Simulation summary

| compound | symmetry | case | method | remark | result |
|---|---|---|---|---|---|
| α-quartz GeO$_2$ | P3$_1$21 | Si-Y pair (SiGe–YGe) | PBE0 | Si_Ge–Y_Ge can rearrange into a lower defect; the host may rearrange around Si_Ge–Y_Ge(+1) | (+/0) donor level above the valence band 1.51 eV |
| Ruddlesden-Popper SrLa2Al2O7 | I4/mmm | Zr on La's site | hybrid DFT (HSE06) | further charges may be stable | (+/0) donor level above the valence band 4.35 eV; (+/0) donor level below the conduction band 0.02 eV |
| Ag$_2$GeTe$_2$S | Cmc2$_1$ | S monovacancy (VS) | r2SCAN+rVV10 with HSE06 band edges | further charges may be stable | (−/2−) double acceptor level above the valence band 0.18 eV; (−/2−) double acceptor level below the conduction band 0.50 eV |
| RbLuO$_2$ (rubidium lutetium oxide) | R$\bar{3}$m | Zr substitutional on Lu (ZrLu) | DD-RSH-CAM | further charges may be stable | (+/0) donor level above the valence band 6.11 eV; (+/0) donor level below the conduction band 0.60 eV |
| M'-YTaO4 | P2/c | Ti on Ta's site | hybrid DFT (HSE06) | further charges may be stable | (+/−) transition level above the valence band 1.11 eV; (+/−) transition level below the conduction band 4.56 eV; (−/2−) double acceptor level above the valence band 4.99 eV; (−/2−) double acceptor level below the conduction band 0.68 eV |
| Al$_{25}$Hf$_{12.5}$O$_{62.5}$ glass (at.%) | - | O monovacancy (VO), mean over sites | hybrid DFT (HSE06) | this method failed its lab check; a learned potential made the glass | (2+/+) double donor level above the valence band 4.35 eV; (2+/+) double donor level below the conduction band 1.38 eV; (+/0) donor level above the valence band 4.18 eV; (+/0) donor level below the conduction band 1.55 eV; (0/−) acceptor level above the valence band 5.16 eV; (0/−) acceptor level below the conduction band 0.57 eV |
| Hf$_{33.33}$O$_{66.67}$ glass (at.%) | - | Hf monovacancy (VHf), mean over sites | DFT (r2SCAN) | the same calculation in HSE06 failed its lab check; a learned potential made the glass | (2−/3−) triple acceptor level above the valence band 1.53 eV; (3−/4−) transition level above the valence band 1.03 eV; (2−/4−) transition level above the valence band 1.28 eV |
| hexagonal La$_2$O$_3$ | - | N-vacancy pair (NO–VLa) | PBE0 | N_O–v_La(+4) may not be converged | (4+/2+) transition level above the valence band 2.01 eV |
| CaZrV$_2$O$_8$ (calcium zirconium vanadium oxide) | I$\bar{4}$m2 | O monovacancy ($\mathrm{v_{O}}$), site 8i at 0.32 0 0.06 | hybrid DFT (HSE06) | further charges may be stable | (2+/+) double donor level above the valence band 2.73 eV; (2+/+) double donor level below the conduction band 1.25 eV |
| chalcopyrite InAlAs$_2$ | - | As antisite on the In site (AsIn) | r2SCAN+rVV10 with HSE06 band edges | - | (2+/+) double donor level above the valence band 0.28 eV; (2+/+) double donor level below the conduction band 1.36 eV; (+/0) donor level above the valence band 0.72 eV; (+/0) donor level below the conduction band 0.92 eV |
| InNbO$_4$ (indium niobium oxide) | C2/m | F substitutional on O (FO), site 4i at 0.13 0 0.99 | r2SCAN with HSE06 band edges | further charges may be stable | (+/0) donor level above the valence band 3.98 eV |
| SnTe | Pnma | Co on Sn's site | r2SCAN+rVV10 with HSE06 band edges | - | (0/−) acceptor level above the valence band 0.29 eV; (0/−) acceptor level below the conduction band 0.17 eV |
| TmOI | P4/nmm | Tm monovacancy (VTm) | hybrid DFT (HSE06) | 4f levels left out | (2−/3−) triple acceptor level above the valence band 0.80 eV; (2−/3−) triple acceptor level below the conduction band 3.48 eV |
| AuOF | R$\bar{3}$ | Cl substitutional on F (ClF) | DD-RSH-CAM | - | (+/0) donor level above the valence band 0.96 eV; (+/0) donor level below the conduction band 4.24 eV |
| NbFeSb half-Heusler | - | Fe monovacancy (VFe) | r2SCAN with HSE06 band edges | further charges may be stable | (2+/+) double donor level above the valence band 1.25 eV; (2+/+) double donor level below the conduction band 0.01 eV; (+/0) donor level above the valence band 1.26 eV; (+/0) donor level below the conduction band 0.00 eV |
| YBS$_3$O$_{12}$ | C2/c | F substitutional on O (FO), site 8f at 0.02 0.11 0.12 | r2SCAN with HSE06 band edges | - | (+/0) donor level above the valence band 3.22 eV; (+/0) donor level below the conduction band 4.34 eV; (0/−) acceptor level above the valence band 3.37 eV; (0/−) acceptor level below the conduction band 4.20 eV |